First-principles data

GaInMnO4 (space group Imma); r2SCAN+U; size of the In NMR quadrupolar coupling CQ: 73.5 MHz; In NQR frequency ν_NQR (highest line): 11.9 MHz; principal EFG component Vzz at the Ga site: -1.66 ×10²¹ V/m²; EFG asymmetry (Ga): 0.96; size of the Ga NMR quadrupolar coupling CQ: 6.87 MHz; Ga NQR frequency ν_NQR (highest line): 3.92 MHz
C26H20B2Br2N4O4 (space group P-1); r2SCAN+rVV10; size of the Br NMR quadrupolar coupling CQ: 530 MHz; Br NQR frequency ν_NQR (highest line): 265 MHz
OsInBa2O6 (space group Fm-3m); r2SCAN; size of the In NMR quadrupolar coupling CQ: 0.220 MHz; In NQR frequency ν_NQR (highest line): 0.037 MHz; principal EFG component Vzz at the O site: 9.43 ×10²¹ V/m²; EFG asymmetry (O): 0.01; size of the O NMR quadrupolar coupling CQ: 5.84 MHz; O NQR frequency ν_NQR (highest line): 1.75 MHz
C26H39Cl2DyN2O4 (space group C2); r2SCAN+rVV10; size of the Cl NMR quadrupolar coupling CQ: 3.75 MHz; Cl NQR frequency ν_NQR (highest line): 1.88 MHz
Sr2PtHfO6 (space group P21/c); r2SCAN; size of the Hf NMR quadrupolar coupling CQ: 104 MHz; Hf NQR frequency ν_NQR (highest line): 21.3 MHz
MgSrBaSe3 (space group Pnma); r2SCAN+rVV10; size of the Sr NMR quadrupolar coupling CQ: 15.1 MHz; Sr NQR frequency ν_NQR (highest line): 2.47 MHz; principal EFG component Vzz at the Mg site: -0.101 ×10²¹ V/m²; EFG asymmetry (Mg): 0.16; size of the Mg NMR quadrupolar coupling CQ: 0.484 MHz; Mg NQR frequency ν_NQR (highest line): 0.144 MHz
EuCuOSe (space group P4/nmm); r2SCAN; size of the O NMR quadrupolar coupling CQ: 0.114 MHz; O NQR frequency ν_NQR (highest line): 0.034 MHz; principal EFG component Vzz at the Se site: -6.19 ×10²¹ V/m²; EFG asymmetry (Se): 0.00
BeMo3TaB3 (space group Amm2); r2SCAN; size of the Be NMR quadrupolar coupling CQ: 0.099 MHz; Be NQR frequency ν_NQR (highest line): 0.055 MHz
BaCuCmTe3 (space group Cmcm); r2SCAN+rVV10; size of the Cu NMR quadrupolar coupling CQ: 4.31 MHz; Cu NQR frequency ν_NQR (highest line): 2.28 MHz
AcPuPO2 (space group Cmcm); r2SCAN; size of the O NMR quadrupolar coupling CQ: 0.594 MHz; O NQR frequency ν_NQR (highest line): 0.158 MHz
Ti2NiCu3 (space group Fddd); r2SCAN; size of the Ni NMR quadrupolar coupling CQ: 3.40 MHz; Ni NQR frequency ν_NQR (highest line): 1.76 MHz
PdLaGe3 (space group I4mm); r2SCAN; size of the Pd NMR quadrupolar coupling CQ: 29.4 MHz; Pd NQR frequency ν_NQR (highest line): 8.83 MHz
EuB2H6 (space group C2/m); r2SCAN; size of the B NMR quadrupolar coupling CQ: 0.895 MHz; B NQR frequency ν_NQR (highest line): 0.463 MHz
PdBaGe (space group P213); r2SCAN; size of the Pd NMR quadrupolar coupling CQ: 166 MHz; Pd NQR frequency ν_NQR (highest line): 49.7 MHz; principal EFG component Vzz at the Ge site: 7.66 ×10²¹ V/m²; EFG asymmetry (Ge): 0.00; size of the Ge NMR quadrupolar coupling CQ: 36.3 MHz; Ge NQR frequency ν_NQR (highest line): 6.05 MHz
GdCsTe2 (space group R-3m); r2SCAN+rVV10; size of the Gd NMR quadrupolar coupling CQ: 34.5 MHz; Gd NQR frequency ν_NQR (highest line): 17.2 MHz; principal EFG component Vzz at the Te site: -0.57 ×10²¹ V/m²; EFG asymmetry (Te): 0.06
KDyVCl6 (space group P-31c); r2SCAN+U+rVV10; size of the V NMR quadrupolar coupling CQ: 0.200 MHz; V NQR frequency ν_NQR (highest line): 0.043 MHz; principal EFG component Vzz at the Cl site: -5.07 ×10²¹ V/m²; EFG asymmetry (Cl): 0.67; size of the Cl NMR quadrupolar coupling CQ: 10.0 MHz; Cl NQR frequency ν_NQR (highest line): 5.37 MHz
ScY2LaO (space group P4/mmm); r2SCAN; size of the O NMR quadrupolar coupling CQ: 0.524 MHz; O NQR frequency ν_NQR (highest line): 0.157 MHz
SnCo2Zr2 (space group Cmmm); r2SCAN; size of the Co NMR quadrupolar coupling CQ: 43.9 MHz; Co NQR frequency ν_NQR (highest line): 8.56 MHz; principal EFG component Vzz at the Sn site: 15.7 ×10²¹ V/m²; EFG asymmetry (Sn): 0.92
Bi2Ta3S6 (space group P63/mcm); r2SCAN; size of the Ta NMR quadrupolar coupling CQ: 825 MHz; Ta NQR frequency ν_NQR (highest line): 175 MHz
SrMgPdSi2 (space group I-4m2); r2SCAN; size of the Mg NMR quadrupolar coupling CQ: 1.64 MHz; Mg NQR frequency ν_NQR (highest line): 0.493 MHz; principal EFG component Vzz at the Pd site: -1.27 ×10²¹ V/m²; EFG asymmetry (Pd): 0.00; size of the Pd NMR quadrupolar coupling CQ: 20.2 MHz; Pd NQR frequency ν_NQR (highest line): 6.06 MHz
CuGdBaTe3 (space group Cmcm); r2SCAN+rVV10; size of the Gd NMR quadrupolar coupling CQ: 54.2 MHz; Gd NQR frequency ν_NQR (highest line): 27.8 MHz; principal EFG component Vzz at the Cu site: -0.67 ×10²¹ V/m²; EFG asymmetry (Cu): 0.65; size of the Cu NMR quadrupolar coupling CQ: 3.59 MHz; Cu NQR frequency ν_NQR (highest line): 1.92 MHz
CoZrSbO6 (space group P42nm); r2SCAN+U; size of the Zr NMR quadrupolar coupling CQ: 32.9 MHz; Zr NQR frequency ν_NQR (highest line): 9.82 MHz; principal EFG component Vzz at the Sb site: 4.28 ×10²¹ V/m²; EFG asymmetry (Sb): 0.36; size of the Sb NMR quadrupolar coupling CQ: 56.1 MHz; Sb NQR frequency ν_NQR (highest line): 16.4 MHz
weberite GaNiNa2F7; r2SCAN+U; size of the Ga NMR quadrupolar coupling CQ: 9.98 MHz; Ga NQR frequency ν_NQR (highest line): 5.02 MHz
ZnMnSe2 (space group P3m1); r2SCAN; size of the Mn NMR quadrupolar coupling CQ: 2.48 MHz; Mn NQR frequency ν_NQR (highest line): 0.690 MHz
HgN2Br2 (space group C2/m); r2SCAN+rVV10; size of the Br NMR quadrupolar coupling CQ: 312 MHz; Br NQR frequency ν_NQR (highest line): 156 MHz
Ti5B2As (space group I4/mcm); r2SCAN; size of the As NMR quadrupolar coupling CQ: 44.9 MHz; As NQR frequency ν_NQR (highest line): 22.5 MHz
InPb2LiO6 (space group R3); r2SCAN; size of the In NMR quadrupolar coupling CQ: 89.3 MHz; In NQR frequency ν_NQR (highest line): 14.9 MHz
Sr2RuZn6 (space group P-3m1); r2SCAN; size of the Ru NMR quadrupolar coupling CQ: 6.35 MHz; Ru NQR frequency ν_NQR (highest line): 1.91 MHz; principal EFG component Vzz at the Zn site: -4.70 ×10²¹ V/m²; EFG asymmetry (Zn): 0.12; size of the Zn NMR quadrupolar coupling CQ: 13.9 MHz; Zn NQR frequency ν_NQR (highest line): 4.15 MHz
Sc2Ca2Ge2O (space group I4/mmm); r2SCAN; size of the Sc NMR quadrupolar coupling CQ: 13.9 MHz; Sc NQR frequency ν_NQR (highest line): 2.91 MHz; principal EFG component Vzz at the Ge site: -1.71 ×10²¹ V/m²; EFG asymmetry (Ge): 0.00; size of the Ge NMR quadrupolar coupling CQ: 8.08 MHz; Ge NQR frequency ν_NQR (highest line): 1.35 MHz
Cs2Ni(SO4)2·6H2O (space group P21/c); r2SCAN+U; size of the Ni NMR quadrupolar coupling CQ: 9.09 MHz; Ni NQR frequency ν_NQR (highest line): 4.85 MHz; principal EFG component Vzz at the S site: -0.61 ×10²¹ V/m²; EFG asymmetry (S): 0.91; size of the S NMR quadrupolar coupling CQ: 1.03 MHz; S NQR frequency ν_NQR (highest line): 0.581 MHz
LaNaSiS4 (space group P21); r2SCAN; size of the La NMR quadrupolar coupling CQ: 34.4 MHz; La NQR frequency ν_NQR (highest line): 7.01 MHz; principal EFG component Vzz at the Si site: -1.19 ×10²¹ V/m²; EFG asymmetry (Si): 0.35
Al2Cu2NbTa (space group Amm2); r2SCAN; size of the Nb NMR quadrupolar coupling CQ: 12.5 MHz; Nb NQR frequency ν_NQR (highest line): 2.05 MHz